DFT results

With rVV10, we obtain for Zr3SSe5 in P3m1 (+2% biaxial strain in the (0001) plane) (remark: without LO-TO splitting) a highest-frequency Γ mode without LO–TO splitting of 282 cm^-1.
With GGA-PBEsol, we obtain for Pd$_{2}$NiGa in P4/mmm (remark: without LO-TO splitting) a highest-frequency Γ mode without LO–TO splitting of 238 cm^-1.
Calculations on Bi$_{3}$SbTe$_{6}$ in R$\bar{3}$m with r2SCAN+rVV10 (remark: without LO-TO splitting) yield a highest-frequency Γ mode without LO–TO splitting of 154 cm^-1.
Calculations on AgCNSe in Pnnm with PET-OMat-S (machine-learned potential) (remark: without LO-TO splitting) yield a highest-frequency Γ mode without LO–TO splitting of 2160 cm^-1.
Calculations on Li2BaCaAs2 in P-3m1 with GGA-PBEsol (remark: without LO-TO splitting) yield a highest-frequency Γ mode without LO–TO splitting of 395 cm^-1.
Calculations on stannite Ag$_{2}$CdSnSe$_{4}$ with r2SCAN+rVV10 (remark: has imaginary modes; without LO-TO splitting) yield a highest-frequency Γ mode without LO–TO splitting of 231 cm^-1.
Calculations on Mg(BH4)2 in P42nm with r²SCAN (remark: has imaginary modes; without LO-TO splitting) yield a highest-frequency Γ mode without LO–TO splitting of 2552 cm^-1.
With r²SCAN, we obtain for B33 HfNi in Cmcm (remark: without LO-TO splitting) a highest-frequency Γ mode without LO–TO splitting of 228 cm^-1.